DFT results

r2SCAN+U run on K3UI2Br6 (C2/m) finished: nearest neighbours (U–Br) = 2.70 Å, nearest neighbours (K–I) = 3.38 Å
r2SCAN+rVV10 run on WMoS4 (Cmm2) finished: hole density of states mass = 0.77 m_e, effective density of valence states at 300 K = 1.7e+19 per cm³, distance to the next valence band = 1.05 eV
r2SCAN shifted to the HSE06 gap run on Ba2PbO3 (P-1) finished: onset of direct absorption at 1 per μm = 3.92 eV, calculated onset above band gap = 0.28 eV, onset of direct absorption at 10 per μm = 4.22 eV, direct absorption at 589 nm = 0.00 per μm, efficiency of an ideal solar cell 0.5 μm thick by direct absorption = 0.1 %
r2SCAN run on Rb2PaF7 (C2/c) finished: strongest infrared line = 412 cm-1, strongest infrared line's intensity = 628 km/mol, total infrared intensity = 2580 km/mol, highest polar longitudinal frequency = 541 cm-1
r2SCAN run on Cr (chromium metal) (Im-3m) finished: bulk modulus = 108 GPa; vs experimental value: bulk modulus = 160 GPa (298 K)
PET-MAD-S 1.6 (machine-learned potential) run on Ca2BiCl (R-3m) finished: formation energy = -1.58 eV per atom
r2SCAN+U run on Ca2MgFe(CO3)4 (P-1), at 600 K finished: lattice thermal conductivity within one 100 nm grain (a) = 2.3 W/(m K), lattice thermal conductivity within one 100 nm grain (b) = 1.9 W/(m K), lattice thermal conductivity within one 100 nm grain (c) = 2.0 W/(m K)
r2SCAN with HSE06 band edges run on Ca2LaNbO6 (R3), antisite Ca on the La sublattice (Ca(La)) finished: transition level above valence band (0/-1) = 1.00 eV, transition level below conduction band (0/-1) = 4.32 eV